HSE06 gives a zinc–lithium defect pair (Zn_Al–Li_Al) in aluminum nitride a complex binding energy (Li_Al⁺ + Zn_Al⁰ → (Li_Al-Zn_Al)⁺, > 0 is attractive) of 0.17 eV, a complex binding energy (Li_Al⁰ + Zn_Al⁰ → (Li_Al-Zn_Al)⁰, > 0 is attractive) of 0.33 eV, a complex binding energy (Li_Al⁰ + Zn_Al⁻ → (Li_Al-Zn_Al)⁻, > 0 is attractive) of 0.31 eV, a complex binding energy (Li_Al⁻ + Zn_Al⁻ → (Li_Al-Zn_Al)²⁻, > 0 is attractive) of -0.25 eV and a complex binding energy (Li_Al²⁻ + Zn_Al⁻ → (Li_Al-Zn_Al)³⁻, > 0 is attractive) of -1.17 eV.
PBE0 gives a hydrogen–magnesium defect pair (H_i–Mg_Hf) in ordered Hf0.5Zr0.5O2 [Pc, No. 7] (alloy in an ordered configuration) (remark: the host may rearrange around Mg_Hf–H_i(+1); the host may rearrange around Mg_Hf(0)) a complex binding energy (Mg_Hf⁰ + H_i⁺ → (Mg_Hf-H_i)⁺, > 0 is attractive) of 0.85 eV.
HSE06 gives an oxygen–hydrogen defect pair (O_i–H_i) in 4H-silicon carbide a complex binding energy (E_F at the VBM, > 0 is attractive) of 1.60 eV, a complex binding energy (E_F at midgap, > 0 is attractive) of 1.97 eV, a complex binding energy (E_F at the CBM, > 0 is attractive) of -0.62 eV and a complex binding energy (neutral defects, > 0 is attractive) of 1.17 eV.
HSE06 predicts that an yttrium–nitrogen defect pair (Y_La–N_O) in hexagonal lanthanum oxide (remark: the host may rearrange around N_O–Y_La(+5); N_O–Y_La(+5) may not be converged; the host may rearrange around N_O(+7); N_O(+7) may not be converged) has a complex binding energy (Fermi level at the host's own trapped hole's level, > 0 is attractive) of -0.12 eV.